Simulation summary

DFT-r2SCAN run on Ga3Sr2Si (space group Fmmm) finished: B_0 = 54 GPa